First-principles data

## Ca₄MgSi₂N₆ (Fddd, #70), Si-site vacancy (V_Si)
r²SCAN with HSE06 band edges results
(-/2-) double acceptor level above the valence band: 2.11 eV
(-/2-) double acceptor level below the conduction band: 1.54 eV
(2-/3-) triple acceptor level above the valence band: 2.19 eV
(2-/3-) triple acceptor level below the conduction band: 1.45 eV
(3-/4-) transition level above the valence band: 2.35 eV
(3-/4-) transition level below the conduction band: 1.29 eV

## Sc4PdZnGa2 (R-3m), (11-20) surface, 11.7 Å film
r2SCAN meta-GGA results
E_surf: 1.3 J m⁻²

## BiUS₄ (P2/m, #10)
r²SCAN+rVV10 results
valence-band separation E_v1 − E_v2 within the VBM spin channel: 0.20 eV

## TlPb₂CeBr₈ (P2/m, #10)
HSE06 hybrid DFT results
calculated smallest direct band-gap energy E_g,dir: 3.85 eV

## Sc₂FeNiC (P4/mmm, #123)
r2SCAN meta-GGA results
ΔE_f: -0.3 eV/atom

## IrGaGe (F4̄3m, #216)
r2SCAN meta-GGA results
DOS at the Fermi level: 0.55 per eV per atom

## majindeite (Mg₂Mo₃O₈), Ga on the Mo site (Ga_Mo), on 1 of 6 sublattice sites
r2SCAN meta-GGA results
remark: doubtful: a label or description may not fit the structure that was computed
unit-cell edge length a: 5.855 Å
cell length c: 10.02 Å
average bond length at the dopant site (6 nearest neighbors): 1.981 Å
lattice volume change on a per-atom basis: -1.021 %

## HfTi₂SnC₄ (P3m1, #156)
EV93 results
remark: doubtful
harmonic average of the effective mass of holes over crystal directions: 0.864 m_0

## HfTiSb (P4/nmm, #129)
HSE12s results
calculated band gap: 0.0 eV

## C₆H₆BNO₄ (P2₁/c, #14)
r²SCAN + SOC results
SOC-induced valence-band spin splitting: 0.00 meV
k-linear spin-splitting coefficient of the valence band: 0.00 eV Å
CB spin splitting: 0.00 meV
conduction-band spin-splitting coefficient α: 0.00 eV Å

## RuPtIn₂ (P4/mmm, #123)
r2SCAN meta-GGA results
ΔE_f: -0.3 eV/atom

## HfCuIn (P6₃mc, #186)
r2SCAN meta-GGA results
L* value: 73
CIELAB a* (+ red, − green): 3
b* (CIELAB color): -1
C* (CIELAB color): 3

## MnPdO₄ (P2₁/c, #14)
r²SCAN+U results
C11: 378 GPa
C12: 175 GPa
C13: 139 GPa
C22: 279 GPa
C23: 143 GPa
C33: 417 GPa

## La5InGa2 (I4/mcm)
r2SCAN meta-GGA results
product of resistivity and electron mean free path along the least favourable axis: 57.1 ×10⁻¹⁶ Ω m²
transport spin polarisation: 10 %

## LaPd₅Sn₂ (Immm, #71)
r2SCAN meta-GGA results
average interband ε₂ between 800 and 2500 nm: 39

## Fe5Ni7 (C2/m)
PBEsol+DMFT at 600 K with a fixed double counting, paramagnetic results
energy gap from paramagnetic DMFT: 0.0 eV
highest DMFT-calculated instantaneous local moment along the quantization axis: 2.60 Bohr magnetons
maximum persistent local magnetic moment along one axis in the paramagnetic state (DMFT): 2.30 Bohr magnetons

## PrAlH₆ (R3̄m, #166)
r²SCAN shifted to the HSE06 gap results
long-wavelength refractive index: 2.33
ε_inf: 5.44
refractive index at a wavelength of 589 nm: 2.46
zero-frequency electronic birefringence Δn(0): 0.032
birefringence at a wavelength of 589 nm: 0.029
Abbe number: 14

## Sr₂Ag₄Sn₃Ge (P4̄m2, #115)
r2SCAN meta-GGA results
theoretical density: 6.96 g/cm^3

## Cu₂CdSiTeSe₃ (Cm, #8)
r2SCAN meta-GGA results
Cu 3d electron count per atom (filled states): 9.8
normalized first moment of the occupied Cu 3d projected density of states about the VBM: -1.87 eV
Cd 4d electron count per atom (filled states): 10
normalized first moment of the occupied Cd 4d projected density of states about the VBM: -9.07 eV
Si 3p electron count per atom (filled states): 2.3
Te 5s electron count per atom (filled states): 1.8

## TaNb₃Mo₈ (Immm, #71)
r2SCAN meta-GGA results
hyperbolic bandwidth: 0.00 eV
average interband ε₂ between 800 and 2500 nm: 40

## Ti2VO4 (C2/c)
r²SCAN+U results
G: 53 GPa
E: 144 GPa

## La4RhSn (C2/c)
r2SCAN meta-GGA results
product of resistivity and electron mean free path along the least favourable axis: 58.2 ×10⁻¹⁶ Ω m²

## NpO₃F₂ (C2/m, #12)
HSE06 hybrid DFT results
calculated smallest direct band-gap energy E_g,dir: 2.17 eV
calculated band gap including spin-orbit coupling: 1.77 eV
calculated smallest direct gap including spin–orbit coupling (SOC): 1.79 eV

## Ba₃Sc(CO₃)F₇ (Cmcm, #63)
r2SCAN meta-GGA results
remark: has imaginary modes
minimum phonon frequency (negative if imaginary): -19 cm-1
ω_max: 1605 cm-1
highest zone-center longitudinal optical phonon frequency: 1605 cm-1